Computed values

Crystal	Symmetry	Case	Functional	Remark	Result	experimental value
Zr2As2SeS	Imm2	-	DFT (r2SCAN)	metallic, and in good metals electrons carry most of the heat	ratio of bulk modulus to shear modulus 1.51; longitudinal sound velocity 5.61 km/s; transverse wave speed cT 3.33 km/s; mean sound speed 3.68 km/s; characteristic Debye temperature Θ 404 K; κL,min 0.93 W m-1 K-1	-
Ir3RhTa4	Pmmm, #47	-	DFT (r2SCAN)	-	modulus of rigidity (G) 107 GPa; modulus of elasticity 285 GPa; Poisson coefficient 0.33; crystal density 18.5 g/cm³; incompressibility K 284 GPa; universal anisotropy index (5G_V/GR + KV/KR − 6) 0.90	-
MnPt	P4/mmm	-	DFT (r2SCAN)	-	formation energy per atom -0.73 eV per atom	-
KCuZrTe2S	Cmcm	-	r2SCAN+rVV10	-	K 3p orbital occupancy per atom 6.0; EF-referenced center of mass of the occupied K 3p partial DOS -14.58 eV; Cu 3d orbital occupancy per atom 9.7; EF-referenced center of mass of the occupied Cu 3d partial DOS -2.80 eV; Zr 4d orbital occupancy per atom 2.8; EF-referenced center of mass of the occupied Zr 4d partial DOS -3.37 eV	-
CrLaP2O8	P-3, #147	Sn_P defect, 1/6 substitution	PBEsol+U	-	net spin magnetic moment per cell 8 μ_B; largest local spin magnetic moment μ_spin 2.779 μ_B	-
Zn4PdBa2Si3	P-4m2, #115	-	DFT (r2SCAN)	-	imaginary dielectric function ε2 (interband only) at 0.5 eV 32; imaginary dielectric function ε2 (interband only) at 0.75 eV 20; imaginary dielectric function ε2 (interband only) at 1 eV 17; imaginary dielectric function ε2 (interband only) at 1.25 eV 20; imaginary dielectric function ε2 (interband only) at 1.5 eV 16; imaginary dielectric function ε2 (interband only) at 2 eV 21	-
AlPtIrTa	R3m, #160	-	MACE-MPA-0 (machine-learned potential)	doubtful: it relaxed to a cell whose proportions differ from the given one's by over 8%	volume per atom 16.0 Å3/atom	-
RhIr2Nb	P4/mmm, #123	-	vdW-DF-cx	-	mean density of states in a window of roughly ±0.4 eV centred on EF 0.485 states/eV per atom	-
ordered GaP0.75As0.25	P3m1, #156	+0.5% equibiaxial strain in (11-20)	DFT-PBEsol	-	lowest zone-center optical phonon frequency (negative if imaginary) 54.81 1/cm	-
NaAg2SnCl8	P2/m	-	r2SCAN+rVV10	-	abs(m_spin) on Ag (SOC) 0.21 μ_B	-
Mo3La2O12	C2/c, #15	-	DFT (r2SCAN)	-	formation energy per atom -2.74 eV per atom	formation enthalpy = -4324 kJ/mol (monoclinic)
VCuP2S6	P1, #1	-	r2SCAN+rVV10	-	modulus of rigidity (G) 22 GPa; modulus of elasticity 54 GPa	-